DFT results

C1 Fe1 O5 (P1, no. 1) by r2SCAN+U+rVV10 -> shear modulus G 26.9 GPa, Young's modulus 70.6 GPa, transverse contraction ratio 0.31, ρ 3.29 g/cm³, K 58.1 GPa, AU 5.1
Cu2 Hf1 O4 (I41/a, no. 88) by r2SCAN+U -> shear modulus G 88 GPa, Young's modulus 234 GPa
Y4PtTe2S (P2/m) by r2SCAN+rVV10 -> shear modulus G 37.5 GPa, Young's modulus 95.4 GPa, transverse contraction ratio 0.27, ρ 6.66 g/cm³, K 69.5 GPa, AU 0.84
Cu1 O17 Pb6 Ti5 (P4mm, no. 99) by r2SCAN+rVV10 -> shear modulus G 50 GPa, Young's modulus 126 GPa
K2NiF4-type strontium orthotitanate by r2SCAN -> shear modulus G 82 GPa, Young's modulus 207 GPa
Co1 Fe2 Mn2 (R3m, no. 160) by r2SCAN -> shear modulus G 81 GPa, Young's modulus 203 GPa
LiLa2TaO6 (P21/c) by r2SCAN -> shear modulus G 57.5 GPa, Young's modulus 145 GPa, transverse contraction ratio 0.27, ρ 7.21 g/cm³, K 101 GPa, AU 0.52
Tl-2201 (Cmce, no. 64) by r2SCAN -> shear modulus G 39.9 GPa, Young's modulus 102 GPa, transverse contraction ratio 0.28, ρ 7.92 g/cm³, K 77.5 GPa, AU 0.04 [lab value: Tl2Ba2CuO6 (I4/mmm): density 8.06 g/cm³]
chalcopyrite MgSnAs2 by r2SCAN -> shear modulus G 25 GPa, Young's modulus 65 GPa
D03 TaW3 by r2SCAN -> shear modulus G 128 GPa, Young's modulus 335 GPa
Al1 Pt3 (P4/mbm, no. 127) by r2SCAN -> shear modulus G 84 GPa, Young's modulus 225 GPa
K1 Na1 O5 Sm1 Ta1 (P4/nmm, no. 129) by r2SCAN -> shear modulus G 42.5 GPa, Young's modulus 110 GPa, transverse contraction ratio 0.29, ρ 5.90 g/cm³, K 84.1 GPa, AU 0.74